With r2SCAN+rVV10, we obtain for SOCl2 (P21/c) an average Bader charge of S of 1.77 e, an average Bader charge of Cl of -0.26 e and an average Bader charge of O of -1.25 e.

With r2SCAN+rVV10, we obtain for TeSeF (P-1) an average Bader charge of Te of 1.08 e, an average Bader charge of Se of -0.33 e and an average Bader charge of F of -0.74 e.

Calculations on Y₂RuZn₆ (P3̄m1, trigonal) with r2SCAN meta-GGA yield an average Bader charge of Y of 1.65 e, an average Bader charge of Ru of -1.09 e and an average Bader charge of Zn of -0.37 e.

Calculations on LaAuTe₂ (P4̄2₁m, tetragonal) with r2SCAN+rVV10 yield an average Bader charge of La of 1.70 e, an average Bader charge of Au of -0.32 e and an average Bader charge of Te of -0.69 e.